Calculated properties

With HSE06+SOC, we obtain for electrons as charge carriers in CuAu-ordered copper aluminum disulfide a thermopower at room temperature for a doping level of 1e+18 cm⁻³ of -322 μV/K, a thermopower at room temperature for a doping level of 1e+19 cm⁻³ of -144 μV/K and a thermopower at room temperature for a doping level of 1e+20 cm⁻³ of -70 μV/K.

With HSE06+SOC, we obtain for p-type carriers in AgAuAl2O4 (P-6m2) a thermopower at room temperature for a doping level of 1e+18 cm⁻³ of 618 μV/K, a thermopower at room temperature for a doping level of 1e+19 cm⁻³ of 420 μV/K, a thermopower at room temperature for a doping level of 1e+20 cm⁻³ of 227 μV/K and a thermopower at room temperature for a doping level of 1e+21 cm⁻³ of 65 μV/K.